Simulation summary

crystal; space group; theory; result
AlAu₆Ni; #123; MACE-MPA-0 (machine-learned potential); unit cell volume (8 atoms) 133.8 Å³
YSbOS₂; #129; HSE06+D3(BJ); "unit cell volume 194.6 Å³; number of atoms in the cell 10"
Be₂AsI; #12; r2SCAN+rVV10; "unit cell volume 359.8 Å³; number of formula units Z 4; volume per atom 22.49 Å³"
GaN; P-6m2; rev-vdW-DF2; "unit cell volume 54.28 Å³; number of atoms in the cell 4"
La₅Sr; #123; r²SCAN; "unit cell volume 247.4 Å³; number of formula units Z 1; volume per atom 41.24 Å³"
AgSr₂; #12; PET-OMat-S (machine-learned potential); "unit cell volume 481.0 Å³; number of formula units Z 4"
Ti₄C₅; #87; PBEsol; unit cell volume (18 atoms) 195.8 Å³
PtFeTi₂; #123; r²SCAN; "unit cell volume 56.30 Å³; number of formula units Z 1"